First-principles data

Sr₃Ir₄Si₄ in Immm, no. 71 by r2SCAN meta-GGA -> bare Drude plasma energy 3.27 eV, unscreened plasma energy (minimum over polarisation directions) 2.02 eV, lowest plasmon energy ħω_pl 15.66 eV, −ε_1/ε_2 at 633 nm 0.08, solar energy absorption of an opaque layer 45 %, visible light transmission (VLT) through a 10 nm film 30 %
Ni6Si2P in P-62m by r2SCAN meta-GGA -> ΔH_f -0.53 eV/atom
BiCrS3 in P21/m by HSE06 hybrid DFT -> calculated electronic band gap 1.12 eV
Ti₄CdAu in Pmmn, no. 59 by HSE06 hybrid DFT (remark: doubtful: it relaxed to a cell whose proportions differ from the given one's by over 8%) -> electronic DOS in a window of about ±0.4 eV centered on the Fermi energy 0.579 states/eV per atom
Cs3P in P6/mmm by PET-OMat-S (machine-learned potential) -> ΔH_f -0.11 eV/atom
Nb₅CrRu₄ in P4/mmm, no. 123 by r2SCAN meta-GGA -> shortest Nb–Cr distance 2.65 Å, shortest Nb–Ru distance 2.65 Å
MgScHf in P3m1, no. 156 by HSE06 hybrid DFT -> lowest zone-center optical phonon frequency (negative if imaginary) 98.48 cm^-1
Ti2Rh9Sn in P4/mmm by r2SCAN meta-GGA -> ΔH_f -0.55 eV/atom
Ag₂MnGeS₄ in I4̄, no. 82, (110) surface plane, top layer half a plane of AgMn, then S by r2SCAN meta-GGA -> surface formation energy 0.59 J/m^2
Sr₂PO₃N in Pnma, no. 62, point defect N_O, on the 8d position, fractional coordinates 0.23, 0.53, 0.33 by HSE06 hybrid DFT -> (+/0) donor level above the valence band 0.73 eV, (+/0) donor level below the conduction band 4.52 eV, (0/-) acceptor level above the valence band 1.37 eV, (0/-) acceptor level below the conduction band 3.88 eV
PbSn₃O₈ in P2/m, no. 10 by r2SCAN meta-GGA -> magnetization M 0.00 μ_B/atom
CuTa₂O₆ in P4̄2₁m, no. 113 by DFT (PBEsol) -> maximum site-projected spin moment 0.626 μ_B, total energy with respect to the P42/mnm-ordered phase 8.599 meV per atom
Dy3FeGaSe7 in P63 by r2SCAN meta-GGA -> conduction-band effective mass parallel to the ab plane 43 mₑ, effective electron mass in the c direction 2.1 mₑ
ε-Ti2N in P42/mnm by r2SCAN meta-GGA -> mean force-constant self-term for Ti 232 N/m, mean force-constant self-term for N 253 N/m
MnPd₂Au in P4/mmm, no. 123 by r2SCAN meta-GGA -> perceptual lightness L* 83, a* value -4, CIE 1976 b* coordinate -1, CIE 1976 a,b chroma 4
TiP₄O₁₂ in Pbcn, no. 60 by r2SCAN meta-GGA -> energy above hull (E_hull) 18 meV per atom, cohesive energy (E_coh) 5.51 eV/atom, theoretical density 2.56 g/cm^3
MnFe2Rh3 in P4/mmm by r2SCAN meta-GGA -> average Mn Bader charge 0.79 e, average Fe Bader charge 0.71 e, average Rh Bader charge -0.73 e
K₅AgO₂Po in P4/mmm, no. 123 by mBJ -> electron effective mass m* 0.60 mₑ
CsAuS in Cmcm, no. 63, holes by HSE06 + SOC -> peak thermoelectric power factor per relaxation time at 300 K 5.9 ×10¹⁰ W/(m K² s), peak thermoelectric power factor per relaxation time at 600 K 18 ×10¹⁰ W/(m K² s), peak thermoelectric power factor per relaxation time at 900 K 29 ×10¹⁰ W/(m K² s)
AgC₄N₃ in Ima2, no. 46 by r²SCAN+rVV10 -> elastic stiffness constant C44 9.5 GPa, elastic stiffness constant C55 0.7 GPa, elastic stiffness constant C66 4.9 GPa
CuAl in Pnma, no. 62 by r2SCAN meta-GGA -> bare Drude plasma energy 6.95 eV, unscreened plasma energy (minimum over polarisation directions) 6.76 eV, lowest plasmon energy ħω_pl 17.04 eV, −ε_1/ε_2 at 633 nm 0.15, solar energy absorption of an opaque layer 32 %, visible light transmission (VLT) through a 10 nm film 15 %
Ba₃PdAg₃ in C2/m, no. 12 by r2SCAN meta-GGA -> Fermi-level density of states 0.60 per eV per atom
huntite CaMg₃(CO₃)₄ by r2SCAN meta-GGA -> specific heat at constant volume at 298 K 0.857 kJ/(kg K)
SbP in C2/m by r²SCAN+rVV10 -> elastic stiffness constant C44 6.4 GPa, elastic stiffness constant C55 17.4 GPa, elastic stiffness constant C66 11.0 GPa, elastic stiffness constant C15 2.3 GPa, elastic stiffness constant C25 -2.2 GPa, elastic stiffness constant C35 -10.7 GPa